## Sc2Rh5Ga [Pbam]
r2SCAN results
imaginary dielectric function ε_2 (interband only) at 0.5 eV: 116
imaginary dielectric function ε_2 (interband only) at 0.75 eV: 73
imaginary dielectric function ε_2 (interband only) at 1 eV: 44
imaginary dielectric function ε_2 (interband only) at 1.25 eV: 26
imaginary dielectric function ε_2 (interband only) at 1.5 eV: 20
imaginary dielectric function ε_2 (interband only) at 2 eV: 17

## Cu2CdGeTe2Se2 [C2]
r2SCAN+rVV10 results
germanium 4p occupation number per atom: 2.3
tellurium 5s occupation number per atom: 1.8
occupied Te 5s band center relative to the valence band maximum: -11.76 eV
tellurium 5p occupation number per atom: 4.6
occupied Te 5p band center relative to the valence band maximum: -3.24 eV
selenium 4p occupation number per atom: 4.7

## Y2Hf2N3 [R-3m]
r2SCAN results
E_hull (compound itself excluded from the hull): 40 meV per atom
E_coh per atom: 6.72 eV atom⁻¹
density of states at the Fermi energy: 0.32 per eV per atom

## Pb2TeO5 [C2/m]
HSE06 results
effective mass of electrons: 0.58 m0

## Ba2MgGa2P4 [C2/m], vacant barium site (VBa), growth conditions most conducive to defect formation
r2SCAN with HSE06 band edges results
remark: further charges may be stable
formation energy in the +2 charge state with the Fermi level at the valence band maximum: -0.62 eV
formation energy in the 0 charge state with the Fermi level at the valence band maximum: 0.36 eV
formation energy in the -2 charge state with the Fermi level at the valence band maximum: 1.90 eV

## Ca3CoNb2O9 [P2_1/c]
r2SCAN+U results
energy separation to the next valence band of the same spin: 0.00 eV

## CsBeF3 [Pnma], p-type conduction
r2SCAN with spin–orbit coupling results
remark: The holes are so heavy that they may hop rather than move in bands, which the calculation assumes
(PF/τ)_max (300 K): 9.1 ×10¹⁰ W/(m K² s)
(PF/τ)_max (600 K): 8.4 ×10¹⁰ W/(m K² s)
(PF/τ)_max (900 K): 7.9 ×10¹⁰ W/(m K² s)

## RbHfH2Cl8 [P-1]
r2SCAN+rVV10 results
electron m* (∥ a): 6.2 m0
electron effective mass at 17° from the b axis: 28 m0